| Formula | Symmetry | Case | Method | Result | experiment |
|---|---|---|---|---|---|
| silver bismuth tin sulfide AgBiSn2S4 | P2/m | - | r2SCAN meta-GGA | E_hull 86 meV atom⁻¹; atomization energy per atom 3.26 eV per atom; N(EF) 0.06 per eV per atom; band-structure Sommerfeld coefficient γ_band 1.20 mJ/(mol K²); calculated density 6.07 g/cm³; ΔEf with SOC -0.291 eV per atom | - |
| scandium indium nitride Sc9In3N2 | P-3m1 | - | r2SCAN meta-GGA | E_hull 29 meV atom⁻¹; atomization energy per atom 4.77 eV per atom; N(EF) 0.66 per eV per atom; band-structure Sommerfeld coefficient γ_band 21.8 mJ/(mol K²); calculated density 4.77 g/cm³ | - |
| intermetallic Li4IrAgSn2 | P-4m2 | - | r2SCAN meta-GGA | E_hull 8 meV atom⁻¹; atomization energy per atom 3.25 eV per atom; N(EF) 0.35 per eV per atom; band-structure Sommerfeld coefficient γ_band 6.48 mJ/(mol K²); calculated density 7.18 g/cm³; ΔEf with SOC -0.390 eV per atom | - |
| A7 P | - | - | PET-OMAD-S (machine-learned potential) | softest optical mode frequency at q = 0 (negative if unstable) 237.2 cm⁻¹; mean coefficient of linear thermal expansion at T = 300 K 17.83 ×10⁻⁶ K⁻¹; Gruneisen gamma at 300 K 1.470; Cp at 300 K 22.07 J/(mol K); standard entropy at 298.15 K 21.37 J/(mol K) | P (cubic): linear thermal expansion coefficient 125 10⁻⁶/K (293 to 313 K); P (red): standard entropy 23 J/(mol K) (298 K); P (white, I-43m): Grüneisen parameter 1.28 (293 K, from expansion); P4 (white, I-43m): heat capacity 94 J/(mol K) (298 K) |
| TaCo2 | Fd-3m | on the lattice of PuCo2 | PBEsol+DMFT | Sommerfeld coefficient 22.791 mJ/(mol K²) | - |
| SrLa5Al3 | P63/mcm | - | r2SCAN meta-GGA | E_hull 58 meV atom⁻¹; atomization energy per atom 3.84 eV per atom; N(EF) 0.95 per eV per atom; band-structure Sommerfeld coefficient γ_band 20.16 mJ/(mol K²); calculated density 5.10 g/cm³ | - |
| intermetallic ErRuGa3 | Pm-3m | - | r2SCAN meta-GGA | E_hull 0.0 meV atom⁻¹; N(EF) 0.31 per eV per atom; band-structure Sommerfeld coefficient γ_band 3.65 mJ/(mol K²); calculated density 9.31 g/cm³ | - |
| Ba6Te2Se3S | C2/m | - | r2SCAN+rVV10 | molar heat capacity at constant volume at 50 K 167 J/(mol K); molar heat capacity at constant volume at 100 K 252 J/(mol K); molar heat capacity at constant volume at 200 K 287 J/(mol K); molar heat capacity at constant volume at 298 K 293 J/(mol K); molar heat capacity at constant volume at 600 K 298 J/(mol K); molar heat capacity at constant volume at 1000 K 299 J/(mol K) | - |